First-principles data

formula & space group & theory & density of states at the Fermi energy [per eV per atom] \\
\hline
Y5Ru2Rh & I4/mcm & DFT (r2SCAN) & 0.53 \\
ScAgGe & #189 & DFT (r2SCAN) & 0.15 \\
Zr2CoRh & P21/m & DFT (r2SCAN) & 0.50 \\
Nb$_2$Co$_3$Ni$_3$ & #47 & DFT (r2SCAN) & 0.55 \\
Sr$_4$AuSn & #15 & DFT (r2SCAN) & 0.70 \\
CsRbAgF$_4$ & #63 & DFT (r2SCAN) & 0.092 \\
LiErSn & #186 & DFT (r2SCAN) & 0.18 \\
InNb$_3$Te$_3$ & #11 & r2SCAN+rVV10 & 0.39 \\
ScIrB$_4$ & #55 & DFT (r2SCAN) & 0.22 \\
SrSn$_2$Te$_4$ & #63 & r2SCAN+rVV10 & 0.053 \\
Sr$_2$NiPt & #38 & DFT (r2SCAN) & 0.52 \\
CsMn$_2$P$_2$ & #139 & DFT (r2SCAN) & 0.76 \\
Pd8Au2P & Immm & DFT (r2SCAN) & 0.39 \\
La3OsCl3 & P21/m & r2SCAN+rVV10 & 0.12 \\
MnNiSb$_2$ & #164 & DFT (r2SCAN) & 0.57 \\
TiTaMoRh & F-43m & DFT (r2SCAN) & 0.36 \\
LuMnSi & #62 & DFT (r2SCAN) & 0.69 \\
PdPt$_7$Bi$_2$As$_2$ & #139 & DFT (r2SCAN) & 0.55 \\
SrNi$_4$Si$_2$ & #140 & DFT (r2SCAN) & 0.55 \\
CaMgAuAl & #38 & DFT (r2SCAN) & 0.35 \\
WCo2Ni & P4/mmm & DFT (r2SCAN) & 0.44 \\
Sc$_2$Mg$_2$Cu$_3$ & #166 & DFT (r2SCAN) & 0.48 \\
Sn4AsTeSe2 & P2/m & r2SCAN+rVV10 & 0.33 \\
Y$_3$Mg$_2$Pt$_3$ & #193 & DFT (r2SCAN) & 0.67 \\
Y$_2$In & #194 & DFT (r2SCAN) & 0.82 \\
Mg$_5$MnAg$_6$ & #71 & DFT (r2SCAN) & 0.30 \\
BaCuGe & #198 & DFT (r2SCAN) & 0.40 \\
Ni$_2$AgZn$_3$ & #123 & DFT (r2SCAN) & 0.34 \\
BaMg$_4$Ag$_4$ & #87 & DFT (r2SCAN) & 0.43 \\
ScMg$_2$Rh & #99 & DFT (r2SCAN) & 0.45 \\
Mg$_2$InGa$_4$ & #1 & DFT (r2SCAN) & 0.29 \\
FeSi$_2$ & #123 & DFT (r2SCAN) & 0.30 \\